According to rVV10, Sn2NbTe6 (C2/m, no. 12) has an average of the 6 shortest interatomic distances from the Sn site of 3.070 angstrom.